Simulation summary

Calculations on the (110) surface of RhPdCuSn (F-43m) with RPBE yield an E_ads(dissociated CH4, adjacent fragments, RPBE) of 0.79 eV.